crystal & symmetry & method & absorption of a small sphere in water (400 to 700 nm) [μm²/μm³] & absorption of a small sphere in water (700 to 1350 nm) [μm²/μm³] \\
\hline
TaVGaC & #186 & DFT-r2SCAN & 11 & 5.8 \\
Lu2RhIr & #225 & DFT-r2SCAN & 28 & 4.2 \\